Calculations on Ni3Zn2Ge [P-3m1] with r²SCAN yield a C_abs/V of a small sphere in water (400–700 nm) of 24 μm²/μm³ and a C_abs/V of a small sphere in water (700–1350 nm) of 8.1 μm²/μm³.
With r²SCAN, we obtain for K2Be2Si6O15 [Cmc21] (remark: without LO-TO splitting) a highest-frequency Γ mode without LO–TO splitting of 1208 cm^-1.
With HSE, we obtain for the (100) surface of Ag3RhF6 [C2/m] (ending in F over Ag, from the bulk band edges) a surface electron affinity χ of 4.72 eV.
With r2SCAN+rVV10, we obtain for Zn4InSe5 [R3m] a DOS-weighted average of E − E_F over occupied Se 4p states of -3.88 eV.
With GGA-PBEsol, we obtain for Y4SeTe2 [R-3m] a calculated band gap E_g of 0.00 eV.
Calculations on diopside-type CaMgGe2O6 with r²SCAN yield a percent change in lattice parameter a per 1% change in volume of 0.29, a Δb/b (%) per 1% ΔV/V of 0.45 and a Δc/c (%) per 1% ΔV/V of 0.34.
With r2SCAN+U, we obtain for CaNiSbO(PO4)2 [Pnma] an absolute local spin moment on Ni including SOC of 1.73 μB.
Calculations on the TaN (10-10) (P-62m)/hexagonal La (0001) interface with r2SCAN+rVV10 yield a W_sep of 3.62 J/m2, a shortest interatomic distance across the interface of 2.25 Å and a contact potential of 1.39 eV.
With r2SCAN+rVV10, we obtain for C30H22Cl4CuN8O4 [P-1] a single-crystal elastic constant C11 of 20.5 GPa, a single-crystal elastic constant C12 of 16.1 GPa, a single-crystal elastic constant C13 of 6.9 GPa, a single-crystal elastic constant C22 of 39.3 GPa, a single-crystal elastic constant C23 of 5.0 GPa and a single-crystal elastic constant C33 of 29.9 GPa.
With r2SCAN+rVV10, we obtain for Pd6B [C2/c] a total magnetic moment per atom of 0.00 μ_B/atom.
Calculations on La2ScIn [P4/mmm] with r²SCAN yield an intraband plasma frequency of 3.09 eV, a square root of the mean-square Fermi velocity of 3.41 ×10⁵ m/s, a ρλ of 18.5 ×10⁻¹⁶ Ω m², an ω_p,min of 2.71 eV, a maximum plasma frequency of 3.26 eV and a ρ × λ (best axis) of 17.3 ×10⁻¹⁶ Ω m².
With PBEsol+SOC, we obtain for TiRhAg2 [I4/mmm] a density of states N(E) averaged over approximately E_F ± 0.2 eV of 0.422 states/eV per atom.
With r²SCAN, we obtain for MgIr5Al4 [P4/mmm] a resistivity × MFP, worst axis of 25.1 ×10⁻¹⁶ Ω m².
Calculations on DyCuW2O8 [P-1] with r²SCAN yield an average Dy Bader charge of 2.32 e, an average Cu Bader charge of 0.83 e, an average W Bader charge of 3.08 e and an average O Bader charge of -1.16 e.
With r²SCAN, we obtain for SrLuZn2Si2 [P-3m1] a basal-plane resistivity due to electron-phonon scattering at 300 K of 34.21 uOhm cm, a c-axis electron-phonon resistivity at 300 K of 270.6 uOhm cm, an EPC constant λ of 0.389 and a 300 K electron mean free path of 4.699 nm.
With r²SCAN, we obtain for TaMoN [P4/nmm] (at 600 K) a cubic anharmonic force as a percentage of the harmonic force at classical thermal displacements of 15, a Γ_4ph as a percentage of Γ_total for heat-carrying phonons of 15 and a tunnelling contribution as a percentage of thermal conductivity of 1.
With vdW-DF3-opt2, we obtain for ordered Cd0.8Zn0.2Se0.2Te0.8 [R3m] (remark: doubtful: the gap is so narrow that the bands may be inverted) a conduction-band effective mass of 0.04 m_0.
Calculations on n-type conduction in BaErCuS3 [Cmcm] with HSE yield a S at carrier concentration 1e+18 cm⁻³ and T = 900 K of -565 uV/K, a S at carrier concentration 1e+19 cm⁻³ and T = 900 K of -368 uV/K and a S at carrier concentration 1e+20 cm⁻³ and T = 900 K of -181 uV/K.
With r²SCAN, we obtain for FeNi2Pd5 [Pbam] a Fermi-level density of states of 0.62 per eV per atom.
With HSE, we obtain for Cs4Cu6S5 [P31m] a calculated band gap E_g of 2.95 eV.
Calculations on Mo3CoB3 [Cmcm] with r²SCAN yield a shear elastic modulus of 208 GPa, a Young's modulus E of 516 GPa, a Poisson ratio of 0.24, a mass density of 8.84 g/cc, a bulk modulus under hydrostatic loading of 328 GPa and a universal elastic anisotropy index of 0.09.
Calculations on ordered Mg0.5Zn0.5Se [P-4m2] with r2SCAN+rVV10 yield a calculated smallest direct gap of 2.43 eV.
Calculations on C16H19ClFN [P-1] with r2SCAN+rVV10 yield an electron density-of-states effective mass of 4.6 m_0, an effective density of states at the conduction band edge at 300 K of 2.4e+20 per cm³, a splitting between the lowest and second-lowest conduction bands of 0.03 eV, a hole mass of 4.6 m_0, a hole DOS effective mass of 8.4 m_0 and a valence-band effective DOS at 300 K of 6.1e+20 per cm³.
Calculations on a terbium-for-strontium substitution in SrZr4(PO4)6 [R-3] (in the growth that favours it most) with r2SCAN with HSE06 band edges yield a formation energy E_f of the defect with charge +1 for a Fermi level at the top of the valence band of -2.25 eV, a formation energy E_f of the defect with charge 0 for a Fermi level at the top of the valence band of 3.01 eV and a formation energy E_f of the defect with charge -1 for a Fermi level at the top of the valence band of 8.92 eV.